Calculated properties

r2SCAN predicts that a configurationally random alloy of AgAlSSe in I-42d, no. 122 has a ΔH_mix of 5.8 meV per atom, an interaction parameter of mixing Ω_mix of 0.046 eV per shared site, a ρ of 4.47 g/cm3 and a departure of the cell volume from Vegard's law (positive if larger) of -0.2 %.
r²SCAN+rVV10 predicts that a tetragonal AgAlS2(101)/tetragonal CuInS2(101) junction, lattice match 2 (remark: this method missed its lab check) has a valence band offset ΔEv (positive if lower in CuInS2) of -1.01 eV and a conduction band offset ΔEc (positive if lower in CuInS2) of 1.16 eV.
r²SCAN+rVV10 predicts that cubic SnF3(110) on a cubic C(110) substrate has a minimum atom–atom distance between film and substrate of 1.40 angstrom.
PBEsol predicts that ordered Ba0.5Sr0.5Cl2 in P4/mmm, no. 123 ((1,1) superlattice) has a ⟨ε∞⟩ of 3.037, an average lattice thermal conductivity at 300 K of 2.019 W/m-K, a phonon thermal conductivity perpendicular to the c-axis at 300 K of 2.125 W/m-K, a lattice thermal conductivity κL along c at 300 K of 1.807 W/m-K, a Tr(κL)/3 at 300 K with zero isotopic mass variance of 2.034 W/m-K and a directionally averaged long-wavelength refractive index of 1.743.
r²SCAN+rVV10 predicts that YAsS in Pnma has a cell volume per atom of 20.6 Å³/atom.
r2SCAN gives Hf8C2O in C2/m, no. 12 a bare conduction-electron plasma energy Ep of 2.23 eV, a minimum Drude plasma frequency over polarization directions of 1.86 eV, a lowest plasmon frequency of 18.84 eV, a solar energy absorption of an opaque layer of 49 %, a T_lum (film thickness 10 nm) of 30 % and a hyperbolic spectral bandwidth Δ(ħω) of 0.00 eV.
r2SCAN predicts that Ta4NiP in Cccm, no. 66 has a ρ of 14.60 g/cm3, an energy above the lowest-energy combination of other phases of 6 meV per atom, a cohesive energy Ec of 7.27 eV/atom and a total density of states (TDOS) at EF of 0.63 per eV per atom.
r²SCAN+rVV10 predicts that In2ZrBr2Cl4 in C2/m, no. 12 has a mean Bader atomic volume of indium of 30.0 Å³, a mean Bader atomic volume of zirconium of 11.8 Å³, a mean Bader atomic volume of bromine of 34.4 Å³ and a mean Bader atomic volume of chlorine of 29.6 Å³.
r2SCAN predicts that InGeTe3 in P-31m, no. 162 has a temperature coefficient of the valence band edge at 300 K (fixed lattice) of 0.16 meV/K, a zero-point shift ΔE_VBM without lattice expansion of 19 meV and a VBM renormalization at 300 K without thermal expansion of 56 meV.
r²SCAN+rVV10 predicts that chalcopyrite In0.5Ga0.5Sb has a one-dimensional rms displacement of In atoms at 298 K of 0.119 angstrom, a one-dimensional rms displacement of Ga atoms at 298 K of 0.113 angstrom and a one-dimensional rms displacement of Sb atoms at 298 K of 0.107 angstrom.
r²SCAN+U gives a (100)-oriented surface of trirutile LiFe2F6 in P4_2nm, no. 102 (top layer 3 F, then LiFe2) an E − E_VBM of occupied surface states of 0.10 eV and an average surface stress (fxx + fyy)/2 (positive in tension) of 0.2 N/m.
r²SCAN+rVV10 predicts that PtCrSe4 in C2/m, no. 12 has a Fermi-level DOS projected onto Pt 5d orbitals (per eV per Pt atom) of 0.16, a Fermi-level DOS projected onto Cr 3d orbitals (per eV per Cr atom) of 0.28 and a Fermi-level DOS projected onto Se 4p orbitals (per eV per Se atom) of 0.45.
r2SCAN predicts that Ho3NiGe2 in Pnma has a mean Bader atomic volume of holmium of 18.1 Å³, a mean Bader atomic volume of nickel of 18.1 Å³ and a mean Bader atomic volume of germanium of 28.9 Å³.
EAM (force field) predicts that Cr3Si-type Ta3Pt has a lowest q = 0 optical phonon frequency ν_opt (minus sign if imaginary) of 68.75 1/cm.
r2SCAN predicts that half-Heusler TmNiSb has a highest linear electro-optical (Pockels) coefficient of 2.58 pm/V, a largest product of the cubed refractive index and the Pockels coefficient of 173 pm/V, a largest n³r divided by the dielectric constant along the field of 8.89 pm/V and a refr. index of 4.064.
r²SCAN with spin–orbit coupling gives FeNi in C2/m, no. 12 a m_orb(Ni) for M ∥ b of 0.044 μB and an orbital moment of Ni with magnetisation in the [1 0 0.09] direction of 0.050 μB.
r²SCAN+U+rVV10 gives Na2CeVCl8 in P2/m, no. 10 a net spin moment of 0.00 Bohr magnetons per atom.
HSE06 predicts that hexagonal WO3 in P6/mmm (+2% biaxial strain in the (11-20) plane) has an average electron effective mass of 0.28 m0. In experiments on unstrained WO3 (P21/c), the electron mass is 0.9 m_e (298 K, approximate value).
r²SCAN+rVV10 predicts that C5H7NO in P2_1/c, no. 14 has a hole eff. mass (19° from ab-plane normal) of 2.6 m0, a hole band mass in a direction inclined at 19° to [100] of 5.5 m0 and a hole effective mass along b of 16 m0.
r²SCAN with HSE06 band edges predicts that carbon incorporated on the oxygen sublattice (C_O) in ferroelectric orthorhombic zirconium(IV) oxide (4a position with (x, y, z) = (0.13, 0.43, 0.36)) (remark: further charges may be stable) has a transition level (4+/3+) above Ev of 2.41 eV, a transition level (4+/3+) below Ec of 3.08 eV, a triple donor level (3+/2+) above Ev of 2.65 eV, a triple donor level (3+/2+) below Ec of 2.84 eV, a double donor level (2+/+) above Ev of 2.95 eV and a double donor level (2+/+) below Ec of 2.54 eV.
r2SCAN predicts that CdSiAsP in I212121 has a splitting of the top two valence bands of 0.17 eV.
r2SCAN gives LaNi2Zn9 in I4_1/amd, no. 141 a number of electrons in occupied 3d states per Zn atom of 10 and a barycentre of the filled part of the Zn 3d band referenced to the Fermi energy of -7.43 eV.
LAK predicts that NbTiSnS6 in P3m1, no. 156 has an electronic DOS in a window of about ±0.2 eV centered on the Fermi energy of 0.322 states/eV per atom.
r2SCAN predicts that LaMgZn in P-6m2, no. 187 has a mean Bader charge on lanthanum atoms of 0.94 e, a mean Bader charge on magnesium atoms of 0.83 e and a mean Bader charge on zinc atoms of -1.77 e.